Sc4SiTe2S in P2/m; DFT-r2SCAN (remark: metallic, and in good metals electrons carry most of the heat); bulk over shear modulus 1.50; longitudinal sound speed 5.62 km/s; transverse sound speed 3.34 km/s; mean sound speed 3.70 km/s; Debye temperature 392 K; minimum lattice thermal conductivity 0.87 W/(m K)
Cs2HgZn2H6 in P-1; DFT-r2SCAN; field gradient Vzz (Cs) 0.94 ×10²¹ V/m²; field gradient's asymmetry (Cs) 0.91; quadrupole coupling size (Cs) 0.078 MHz; highest NQR line (Cs) 0.015 MHz; field gradient Vzz (Zn) 11.4 ×10²¹ V/m²; field gradient's asymmetry (Zn) 0.62
TiVMn intermetallic in Amm2, No. 38; r2SCAN with spin–orbit coupling; magnetic anisotropy constant 0.011 MJ/m³; magnetic anisotropy energy 0.0019 meV per magnetic atom; spin magnetisation 0.18 T
La₂PdGa₈ intermetallic in P4/mmm, No. 123; DFT-r2SCAN; wavelength (dip in reflectance) 690 nm; reflectance (dip in reflectance) 67 %
Pd₂AuF₁₁ (palladium gold fluoride) in Ibam, No. 72; r2SCAN+rVV10; electron mass (along c) 4.6 m_e; electron mass (along b) 14 m_e; electron mass (along a) 22 m_e
spinel ZnIn₂S₄, at T = 600 K; DFT-r2SCAN; cubic forces at classical thermal displacements percent of harmonic 26; four phonon percent of heat carrying phonons scattering 16; tunnelling percent of conductivity 12
YRh₂Ge (yttrium rhodium germanide) in P6₃/mmc, No. 194; DFT-r2SCAN; interband ε2 (0.5 eV) 76; interband ε2 (0.75 eV) 72; interband ε2 (1 eV) 41; interband ε2 (1.25 eV) 34; interband ε2 (1.5 eV) 28; interband ε2 (2 eV) 21
alpha-Zn₃(PO₄)₂; DFT-HSE06; energy of formation -2.08 eV/atom; vs experiment: Zn3(PO4)2 (phase not stated): formation enthalpy = -2892 kJ/mol (298 K)